Computed values

ZrNb2ReS8 [P3m1] was studied in optPBE-vdW, where its net magnetic moment equals 0.06 μB per formula unit.

Within r2SCAN+U+rVV10, Tl2VIBr5 [Imm2] is found to have a net magnetic moment of 0.00 μB per formula unit.

lithium copper tantalum telluride (Li2CuTaTe4) [P-42m, #111] was studied in r2SCAN, where its net magnetic moment equals 0.00 μB per formula unit.

Within HSE06, silver cadmium titanium oxide (Ag2CdTiO4) [P2/c, #13] is found to have a net magnetic moment of 0.00 μB per formula unit.

Within r2SCAN, GaGe4V20S40 [I-4, #82] is found to have a net magnetic moment of 5.00 μB per formula unit.

silver tin telluride (AgSn3Te4) [R-3m, #166] was studied in r2SCAN+rVV10, where its net magnetic moment equals 0.00 μB per formula unit.

niobium chromium silicide (Nb36CrSi23) [Pmm2, #25] was studied in r2SCAN, where its net magnetic moment equals 2.28 μB per formula unit.

Sr2Pb2TeSe3 [I4/mmm] was studied in r2SCAN+rVV10, where its net magnetic moment equals 0.00 μB per formula unit.

CuGe2SnO5 [P3m1, #156] was studied in PBE, where its net magnetic moment equals 0.19 μB per formula unit.

tungsten osmium silicide (WOsSi) [F-43m, #216] was studied in r2SCAN+rVV10, where its net magnetic moment equals 0.00 μB per formula unit.

beryllium hydride (BeH2) [C222, #21] was studied in HSE06, where its net magnetic moment equals 0.00 μB per formula unit.

Na2PtH3 [P42/mmc] was studied in PBEsol, where its net magnetic moment equals 0.00 μB per formula unit.

Within r2SCAN, Sc3Mg2Zr2Nb4Al9 [R3m] is found to have a net magnetic moment of 1.09 μB per formula unit.

TiGeSiO6 [Cc, #9] was studied in HSE06, where its net magnetic moment equals 0.00 μB per formula unit.

Within PBEsol, the Ba-Eu-Ca-Mg compound Ba3Eu3Ca2Mg4 [I4/mmm, #139] (remark: not the ground state) is found to have a net magnetic moment of 22.16 μB per formula unit.

BiFePaO6 [Cmm2] was studied in r2SCAN+U, where its net magnetic moment equals 0.00 μB per formula unit.

Within r2SCAN, hafnium niobium antimonide (Hf2NbSb2) [P4/nmm, #129] is found to have a net magnetic moment of 0.00 μB per formula unit.

Within r2SCAN+rVV10, EuICl [Pnma, #62] is found to have a net magnetic moment of 7.00 μB per formula unit.

Co2PtPd [Pmmm] was studied in PBEsol (remark: another spin order may be lower), where its net magnetic moment equals 4.54 μB per formula unit.

Tc2Ge [Pnma] was studied in r2SCAN, where its net magnetic moment equals 0.00 μB per formula unit.

magnesium hydroxide (Mg(OH)2) [R-3m, #166] was studied in r2SCAN+rVV10, where its net magnetic moment equals 0.00 μB per formula unit.

Within PBEsol, the K-Rh-Sn compound K3RhSn [P4/nmm, #129] is found to have a net magnetic moment of 0.00 μB per formula unit.

Within r2SCAN, AgGa2AsS2 [Pnnm, #58] is found to have a net magnetic moment of 0.00 μB per formula unit.

Within r2SCAN, the Mg-Zr compound MgZr [Pmmn, #59] is found to have a net magnetic moment of 0.00 μB per formula unit.